Simulation summary

formula	symmetry	method	remark	result
NbVMo2	#216	PET-OMAD-S (machine-learned potential)	-	cell volume 243.3 Å³; number of formula units Z 4; volume per atom 15.21 Å³
FePtPdNi	Pmmm	MACE-MPA-0 (machine-learned potential)	-	cell volume 54.81 Å³; number of atoms in the cell 4
Na3FeO4	I4/mmm	DFT-HSE06	not the ground state	cell volume 212.5 Å³; number of formula units Z 2
CdIn2SiO6	#148	DFT-PBEsol	-	cell volume (hexagonal axes, Z = 3) 342.4 Å³
HfPtSe2Te2	#10	DFT-r2SCAN	-	cell volume 161.9 Å³; number of atoms in the cell 6; volume per atom 26.99 Å³
VWSi4	#65	DFT-PBE	-	cell volume 160.5 Å³; number of formula units Z 2
dolerophanite (copper(II) oxysulfate)	-	AM05	-	cell volume (32 atoms) 388.8 Å³
CoNi3As8	#148	DFT-r2SCAN	-	cell volume (hexagonal axes) 567.0 Å³; number of formula units Z 3
HoAl2	#227	DFT-r2SCAN	-	cell volume 475.4 Å³; number of atoms in the cell 24
LuGaO3	#185	DFT-r2SCAN	-	cell volume 354.0 Å³; number of atoms in the cell 30; volume per atom 11.80 Å³
Mg10LiPb	#189	PET-OMat-S (machine-learned potential)	-	cell volume (Z = 1) 276.8 Å³; volume per atom 23.07 Å³
NaBaAs	#216	PET-OMat-S (machine-learned potential)	-	cell volume 427.5 Å³; number of formula units Z 4